First-principles data

1. Rh₂MnLa₂ (Immm, orthorhombic): DFT-r2SCAN elastic constant C44 10.6 GPa, elastic constant C55 7.0 GPa, elastic constant C66 13.2 GPa
2. Zn₂CuCa (Cmcm, orthorhombic): DFT-r2SCAN elastic constant C44 17.9 GPa, elastic constant C55 48.6 GPa, elastic constant C66 31.4 GPa
3. NbSr₂N₃ (C2/c, monoclinic): DFT-r2SCAN elastic constant C11 128 GPa, elastic constant C12 44.5 GPa, elastic constant C13 42.9 GPa, elastic constant C22 159 GPa, elastic constant C23 52.2 GPa, elastic constant C33 146 GPa
4. CrAg₂F₈ (P-1, triclinic): DFT-r2SCAN elastic constant C24 2.0 GPa, elastic constant C25 2.3 GPa, elastic constant C26 -1.6 GPa, elastic constant C34 -2.5 GPa, elastic constant C35 3.4 GPa, elastic constant C36 0.6 GPa
5. Na₄Mn₂P₂O₇F₆ (P2/c, monoclinic): r2SCAN+U elastic constant C44 15.7 GPa, elastic constant C55 35.0 GPa, elastic constant C66 24.9 GPa, elastic constant C15 -12.9 GPa, elastic constant C25 -2.3 GPa, elastic constant C35 -14.7 GPa
6. Mg3AgAu12 (P4/mmm): DFT-r2SCAN elastic constant C11 153 GPa, elastic constant C12 118 GPa, elastic constant C13 118 GPa, elastic constant C33 155 GPa, elastic constant C44 32.2 GPa, elastic constant C66 32.1 GPa
7. ZrAu2Al2 (P4/nmm): DFT-r2SCAN elastic constant C11 165 GPa, elastic constant C12 113 GPa, elastic constant C13 124 GPa, elastic constant C33 178 GPa, elastic constant C44 49.0 GPa, elastic constant C66 59.3 GPa
8. GaBaGeH (P3m1, trigonal): DFT-r2SCAN elastic constant C11 122 GPa, elastic constant C12 22.5 GPa, elastic constant C13 24.2 GPa, elastic constant C33 71.2 GPa, elastic constant C44 41.4 GPa, elastic constant C14 -17.6 GPa
9. Pd₆TiSb (P4/mmm, tetragonal): DFT-r2SCAN elastic constant C11 260 GPa, elastic constant C12 118 GPa, elastic constant C13 148 GPa, elastic constant C33 248 GPa, elastic constant C44 89.0 GPa, elastic constant C66 44.6 GPa
10. AlAu₃La₄ (Pmm2, orthorhombic): DFT-r2SCAN elastic constant C44 24.2 GPa, elastic constant C55 3.6 GPa, elastic constant C66 31.6 GPa
11. CaSiN₂ (P2₁/c, monoclinic): DFT-r2SCAN elastic constant C46 -13.3 GPa
12. MnP-type RhSi: DFT-r2SCAN elastic constant C11 446 GPa, elastic constant C12 125 GPa, elastic constant C13 152 GPa, elastic constant C22 242 GPa, elastic constant C23 176 GPa, elastic constant C33 385 GPa
13. ZnPt₃Ti₂ (C2/m, monoclinic): DFT-r2SCAN elastic constant C44 144 GPa, elastic constant C55 78.7 GPa, elastic constant C66 112 GPa, elastic constant C15 -3.3 GPa, elastic constant C25 14.5 GPa, elastic constant C35 -19.3 GPa
14. LaIr3Ge2 (P6/mmm): DFT-r2SCAN elastic constant C11 324 GPa, elastic constant C12 93.9 GPa, elastic constant C13 134 GPa, elastic constant C33 387 GPa, elastic constant C44 88.4 GPa
15. CrFeSe₄ (C2/m, monoclinic): r2SCAN+rVV10 elastic constant C46 -8.4 GPa
16. NiSi₃P₂ (P1, triclinic): DFT-r2SCAN elastic constant C44 88.5 GPa, elastic constant C55 121 GPa, elastic constant C66 109 GPa, elastic constant C14 7.3 GPa, elastic constant C15 4.6 GPa, elastic constant C16 -13.6 GPa